Lu15ScO24 (C2) by r2SCAN → root-mean-square displacement of Lu along one axis at 298 K 0.060 Å, root-mean-square displacement of Sc along one axis at 298 K 0.063 Å, root-mean-square displacement of O along one axis at 298 K 0.072 Å
BaBi2O6 (Fddd) by r2SCAN → root-mean-square displacement of Ba along one axis at 298 K 0.114 Å, root-mean-square displacement of Bi along one axis at 298 K 0.090 Å, root-mean-square displacement of O along one axis at 298 K 0.121 Å
diamond cubic Sn by r2SCAN → root-mean-square displacement of Sn along one axis at 298 K 0.117 Å
CaMg2TeO6 (R3) by r2SCAN → root-mean-square displacement of Ca along one axis at 298 K 0.077 Å, root-mean-square displacement of Mg along one axis at 298 K 0.077 Å, root-mean-square displacement of Te along one axis at 298 K 0.055 Å, root-mean-square displacement of O along one axis at 298 K 0.078 Å
AlB12C2 (Cm) by r2SCAN → root-mean-square displacement of Al along one axis at 298 K 0.068 Å, root-mean-square displacement of B along one axis at 298 K 0.057 Å, root-mean-square displacement of C along one axis at 298 K 0.056 Å
Cu6GeMoS8 (P6_3mc) by r2SCAN → root-mean-square displacement of Cu along one axis at 298 K 0.113 Å, root-mean-square displacement of Ge along one axis at 298 K 0.084 Å, root-mean-square displacement of Mo along one axis at 298 K 0.080 Å, root-mean-square displacement of S along one axis at 298 K 0.094 Å
Ru-1212 (Sr2GdCu2RuO8) (P4/mbm) by r2SCAN → root-mean-square displacement of Sr along one axis at 298 K 0.088 Å, root-mean-square displacement of Gd along one axis at 298 K 0.066 Å, root-mean-square displacement of Cu along one axis at 298 K 0.066 Å, root-mean-square displacement of Ru along one axis at 298 K 0.055 Å, root-mean-square displacement of O along one axis at 298 K 0.089 Å
AuI (P4_2/ncm) by r2SCAN+rVV10 → root-mean-square displacement of Au along one axis at 298 K 0.172 Å, root-mean-square displacement of I along one axis at 298 K 0.169 Å
Li2SO4·H2O (P2_1) by r2SCAN → root-mean-square displacement of Li along one axis at 298 K 0.129 Å, root-mean-square displacement of H along one axis at 298 K 0.226 Å, root-mean-square displacement of S along one axis at 298 K 0.099 Å, root-mean-square displacement of O along one axis at 298 K 0.136 Å
AgRuO4 (I4_1/a) by r2SCAN → root-mean-square displacement of Ag along one axis at 298 K 0.126 Å, root-mean-square displacement of Ru along one axis at 298 K 0.104 Å, root-mean-square displacement of O along one axis at 298 K 0.126 Å
Cs2Li2GeO4 (P-1) by r2SCAN → root-mean-square displacement of Cs along one axis at 298 K 0.141 Å, root-mean-square displacement of Li along one axis at 298 K 0.120 Å, root-mean-square displacement of Ge along one axis at 298 K 0.093 Å, root-mean-square displacement of O along one axis at 298 K 0.120 Å
skutterudite EuFe4P12 by r2SCAN → root-mean-square displacement of Eu along one axis at 298 K 0.071 Å, root-mean-square displacement of Fe along one axis at 298 K 0.050 Å, root-mean-square displacement of P along one axis at 298 K 0.060 Å
antiferroelectric Pb2MgWO6 by r2SCAN → root-mean-square displacement of Pb along one axis at 298 K 0.105 Å, root-mean-square displacement of Mg along one axis at 298 K 0.079 Å, root-mean-square displacement of W along one axis at 298 K 0.065 Å, root-mean-square displacement of O along one axis at 298 K 0.096 Å
Cu2OCl2 (Fddd) by r2SCAN → root-mean-square displacement of Cu along one axis at 298 K 0.111 Å, root-mean-square displacement of O along one axis at 298 K 0.108 Å, root-mean-square displacement of Cl along one axis at 298 K 0.144 Å
Ba7Pd(BO3)6 (R-3) by r2SCAN → root-mean-square displacement of Ba along one axis at 298 K 0.099 Å, root-mean-square displacement of Pd along one axis at 298 K 0.070 Å, root-mean-square displacement of B along one axis at 298 K 0.089 Å, root-mean-square displacement of O along one axis at 298 K 0.105 Å
Sr2GeO4 (Fddd) by r2SCAN → root-mean-square displacement of Sr along one axis at 298 K 0.091 Å, root-mean-square displacement of Ge along one axis at 298 K 0.079 Å, root-mean-square displacement of O along one axis at 298 K 0.103 Å
δ′-NbN (P63/mmc) by r2SCAN → root-mean-square displacement of Nb along one axis at 298 K 0.042 Å, root-mean-square displacement of N along one axis at 298 K 0.057 Å
Sr4Cu2WMoO12 (P4/m) by r2SCAN → root-mean-square displacement of Sr along one axis at 298 K 0.090 Å, root-mean-square displacement of Cu along one axis at 298 K 0.073 Å, root-mean-square displacement of W along one axis at 298 K 0.060 Å, root-mean-square displacement of Mo along one axis at 298 K 0.062 Å, root-mean-square displacement of O along one axis at 298 K 0.096 Å
SrSc2O4 (Cmcm) by r2SCAN → root-mean-square displacement of Sr along one axis at 298 K 0.072 Å, root-mean-square displacement of Sc along one axis at 298 K 0.065 Å, root-mean-square displacement of O along one axis at 298 K 0.073 Å
Zn3BeO4 (I-42m) by r2SCAN → root-mean-square displacement of Zn along one axis at 298 K 0.081 Å, root-mean-square displacement of Be along one axis at 298 K 0.077 Å, root-mean-square displacement of O along one axis at 298 K 0.076 Å
BaSrVS4 (P2_1/m) by r2SCAN+rVV10 → root-mean-square displacement of Ba along one axis at 298 K 0.118 Å, root-mean-square displacement of Sr along one axis at 298 K 0.130 Å, root-mean-square displacement of V along one axis at 298 K 0.105 Å, root-mean-square displacement of S along one axis at 298 K 0.130 Å
NZP-type SrZr4(PO4)6 by r2SCAN → root-mean-square displacement of Sr along one axis at 298 K 0.179 Å, root-mean-square displacement of Zr along one axis at 298 K 0.071 Å, root-mean-square displacement of P along one axis at 298 K 0.076 Å, root-mean-square displacement of O along one axis at 298 K 0.120 Å
Sr3P2 (I-42d) by r2SCAN+rVV10 → root-mean-square displacement of Sr along one axis at 298 K 0.109 Å, root-mean-square displacement of P along one axis at 298 K 0.107 Å
Ag2MnSnSe4 (Pmn2_1) by r2SCAN+rVV10 → root-mean-square displacement of Ag along one axis at 298 K 0.211 Å, root-mean-square displacement of Mn along one axis at 298 K 0.153 Å, root-mean-square displacement of Sn along one axis at 298 K 0.128 Å, root-mean-square displacement of Se along one axis at 298 K 0.152 Å
MgZnTe2 (I-42d) by r2SCAN+rVV10 → root-mean-square displacement of Mg along one axis at 298 K 0.133 Å, root-mean-square displacement of Zn along one axis at 298 K 0.132 Å, root-mean-square displacement of Te along one axis at 298 K 0.117 Å
Ni3CoF8 (C222) by r2SCAN+U → root-mean-square displacement of Ni along one axis at 298 K 0.086 Å, root-mean-square displacement of Co along one axis at 298 K 0.093 Å, root-mean-square displacement of F along one axis at 298 K 0.104 Å
Y3Rh3Ga8 (Immm) by r2SCAN → root-mean-square displacement of Y along one axis at 298 K 0.083 Å, root-mean-square displacement of Rh along one axis at 298 K 0.075 Å, root-mean-square displacement of Ga along one axis at 298 K 0.084 Å
TeO3 (R-3c) by r2SCAN → root-mean-square displacement of Te along one axis at 298 K 0.048 Å, root-mean-square displacement of O along one axis at 298 K 0.073 Å
Ag2SiS3 (P2_1/c) by r2SCAN → root-mean-square displacement of Ag along one axis at 298 K 0.192 Å, root-mean-square displacement of Si along one axis at 298 K 0.115 Å, root-mean-square displacement of S along one axis at 298 K 0.133 Å
Mg5ZnN4 (Pmmn) by r2SCAN → root-mean-square displacement of Mg along one axis at 298 K 0.078 Å, root-mean-square displacement of Zn along one axis at 298 K 0.078 Å, root-mean-square displacement of N along one axis at 298 K 0.073 Å
ZnAlCrO4 (Imma) by r2SCAN+U → root-mean-square displacement of Zn along one axis at 298 K 0.067 Å, root-mean-square displacement of Al along one axis at 298 K 0.059 Å, root-mean-square displacement of Cr along one axis at 298 K 0.054 Å, root-mean-square displacement of O along one axis at 298 K 0.063 Å
K3PuO4(OH)2·2H2O (P2_1/c) by r2SCAN → root-mean-square displacement of K along one axis at 298 K 0.139 Å, root-mean-square displacement of Pu along one axis at 298 K 0.096 Å, root-mean-square displacement of O along one axis at 298 K 0.135 Å, root-mean-square displacement of H along one axis at 298 K 0.171 Å